Within r2SCAN meta-GGA, Na$_{2}$AgP$_{2}$O$_{7}$ (C2/c, no. 15) is found to have a max. phonon frequency of 1214 cm^-1, a highest zone-centre LO frequency of 1205 cm^-1, a mean phonon frequency of 441 cm^-1, a first-moment Debye temperature of 846 K, a width of the largest phonon bandgap of 153 cm^-1 and a zero-point vibrational energy (ZPVE) of 82.0 meV per atom.
Within r2SCAN meta-GGA, intermetallic Ta$_{2}$Co$_{7}$ (C2/m, no. 12) is found to have a theoretical density of 11.82 g/cc.
Within phonons alone in r²SCAN, at 300 K, Y$_{3}$C$_{12}$P$_{2}$ (R$\bar{3}$m, no. 166) (spin-orbit: if heavy) is found to have a phonon-limited electrical resistivity at 300 K (r2SCAN, including any spin-orbit correction) of 15.23 μΩ cm and an electron mean free path λ at 300 K (r2SCAN, with any SOC correction) of 15.7 nm.
K$_{3}$Na(SO$_{3}$)$_{2}$ (P$\bar{3}$m1, no. 164) was studied in r2SCAN meta-GGA, where its E$_{hull}$ equals 81 meV per atom, its cohesive energy E$_{c}$ equals 4.08 eV per atom and its theoretical density equals 2.57 g/cc.
Vac$_{\mathrm{Se}}$ in Zn$_{3}$TeSe$_{2}$ (Cc, no. 9) (Wyckoff site 4a, x = 0.39, y = 0.42, z = 0.13) was studied in HSE06 hybrid DFT (remark: further charges may be stable), where its (2+/0) defect level above the top of the valence band equals 1.06 eV and its (2+/0) defect level below the bottom of the conduction band equals 1.21 eV.
the copper aluminum chromium sulfide CuAl$_{2}$Cr$_{3}$S$_{8}$ (R3m, no. 160) was studied in r2SCAN meta-GGA, where its net magnetic moment μ equals 0.0 μ_B/atom.
intermetallic Sr$_{2}$PtSn$_{6}$ (P$\bar{3}$m1, no. 164) was studied in r2SCAN meta-GGA, where its Fermi-level DOS projected onto Sr 4d orbitals (per eV per Sr atom) equals 0.26, its Fermi-level DOS projected onto Pt 5d orbitals (per eV per Pt atom) equals 0.20, its Fermi-level DOS projected onto Sn 5s orbitals (per eV per Sn atom) equals 0.078 and its Fermi-level DOS projected onto Sn 5p orbitals (per eV per Sn atom) equals 0.37.
intermetallic Y$_{5}$ScCu$_{6}$ (Immm, no. 71) was studied in r2SCAN meta-GGA, where its number of 4d electrons per yttrium atom in filled states equals 2.3, its E$_{F}$-referenced center of mass of the occupied Y 4d partial DOS equals -1.98 eV, its number of 3d electrons per scandium atom in filled states equals 1.8, its E$_{F}$-referenced center of mass of the occupied Sc 3d partial DOS equals -1.79 eV, its number of 3d electrons per copper atom in filled states equals 9.7 and its E$_{F}$-referenced center of mass of the occupied Cu 3d partial DOS equals -3.19 eV.